* orthorhombic Y₄CoTe in Pnma, No. 62: r2SCAN mean Bader basin volume (Y) 21.0 Å³, mean Bader basin volume (Co) 33.7 Å³, mean Bader basin volume (Te) 39.9 Å³
* tetragonal BaAuZnGe₂ in I-4m2, No. 119: r2SCAN mean Bader basin volume (Ba) 25.2 Å³, mean Bader basin volume (Au) 24.9 Å³, mean Bader basin volume (Zn) 16.5 Å³, mean Bader basin volume (Ge) 22.0 Å³
* L12 Pd₃Pb: r2SCAN mean Bader basin volume (Pd) 16.6 Å³, mean Bader basin volume (Pb) 17.7 Å³
* tetragonal Y₂Ni₃IrSi₄ in P-4m2, No. 115: r2SCAN mean Bader basin volume (Y) 14.1 Å³, mean Bader basin volume (Ni) 14.5 Å³, mean Bader basin volume (Ir) 22.9 Å³, mean Bader basin volume (Si) 13.9 Å³
* orthorhombic Mg₂CuZn in Cmcm, No. 63: r2SCAN mean Bader basin volume (Mg) 6.8 Å³, mean Bader basin volume (Cu) 30.5 Å³, mean Bader basin volume (Zn) 22.0 Å³
* triclinic NaFe₂(HPO₄)(PO₄) in P-1, No. 2: r2SCAN+U mean Bader basin volume (Na) 9.0 Å³, mean Bader basin volume (Fe) 12.2 Å³, mean Bader basin volume (H) 1.4 Å³, mean Bader basin volume (P) 2.8 Å³, mean Bader basin volume (O) 16.9 Å³
* Pd7InBi2Te2 in I4/mmm: r2SCAN mean Bader basin volume (Pd) 18.2 Å³, mean Bader basin volume (In) 14.6 Å³, mean Bader basin volume (Bi) 28.3 Å³, mean Bader basin volume (Te) 28.0 Å³
* hexagonal MnRh₃Ge₂ in P6₃/mmc, No. 194: r2SCAN mean Bader basin volume (Mn) 11.4 Å³, mean Bader basin volume (Rh) 16.3 Å³, mean Bader basin volume (Ge) 13.5 Å³
* K5AuO2I2 in Pbam: r2SCAN+rVV10 mean Bader basin volume (K) 20.5 Å³, mean Bader basin volume (Au) 30.6 Å³, mean Bader basin volume (O) 17.7 Å³, mean Bader basin volume (I) 51.2 Å³
* rhombohedral Er₄YAl₁₅ in R-3m, No. 166: r2SCAN mean Bader basin volume (Er) 16.4 Å³, mean Bader basin volume (Y) 16.0 Å³, mean Bader basin volume (Al) 19.6 Å³
* Mo4Al17 in C2/c: r2SCAN mean Bader basin volume (Mo) 26.5 Å³, mean Bader basin volume (Al) 12.5 Å³
* monoclinic Gd₅O₄(TeO₃)₂I₃ in C2/m, No. 12: r2SCAN mean Bader basin volume (Gd) 15.2 Å³, mean Bader basin volume (Te) 19.5 Å³, mean Bader basin volume (I) 43.4 Å³, mean Bader basin volume (O) 14.0 Å³